First-principles data

NiWO4 in P2/c / HSE06+D3 (remark: D3 may have made this false; the highest polar mode's) / TO phonon at Γ 893 cm⁻¹
wolframite-type magnesium tungsten oxide in P2/c / r2SCAN0 (remark: the highest polar mode's) / TO phonon at Γ 918 cm⁻¹